We ran r²SCAN with HSE06 band edges on F at the Te position in TiCu₂Te₃ (space group C2/m) (site 4i at 0.42 0 0.64, in the growth that favours it most) (remark: further charges may be stable) and found that its formation energy with the Fermi level at midgap is 1.65 eV.

We ran r²SCAN with HSE06 band edges on Ho at the Ca position in Ca₂GeO₄ (space group Pnma) (site 4c at 0.22 0.25 0.49, in the growth that favours it most) (remark: further charges may be stable) and found that its formation energy with the Fermi level at midgap is -0.69 eV.

When a native O interstitial in Ti₂PtBa₄O₁₀ (space group Cmce) (in the growth that favours it most) is calculated with r²SCAN with HSE06 band edges (remark: further charges may be stable), the formation energy with the Fermi level at midgap is 1.65 eV.

We ran r²SCAN+rVV10 with HSE06 band edges on a vacancy on the S sublattice in La₂S₃ (space group Pnma) (site 4c at 0.37 0.25 0.57, in the growth that favours it most) (remark: further charges may be stable) and found that its formation energy with the Fermi level at midgap is -1.01 eV.

When Zn on the Sb site in Zn₂Li₃SbO₆ (space group C2/m) (in the growth that favours it most) is calculated with r²SCAN with HSE06 band edges (remark: further charges may be stable), the formation energy with the Fermi level at midgap is 1.94 eV.

We ran r²SCAN with HSE06 band edges on S on the Si site in Ga₂SiS (space group I4̄2d) (in the growth that favours it most) (remark: further charges may be stable) and found that its formation energy with the Fermi level at midgap is 1.14 eV.

When As on Ga's site in wurtzite GaAs (space group P63mc) (in the growth that favours it most) is calculated with r²SCAN with HSE06 band edges (remark: further charges may be stable), the formation energy with the Fermi level at midgap is 1.56 eV.

We ran r²SCAN with HSE06 band edges on interstitial Cu in NaBH₄ (space group P4₂/nmc) (in the growth that favours it most) (remark: further charges may be stable) and found that its formation energy with the Fermi level at midgap is 1.70 eV.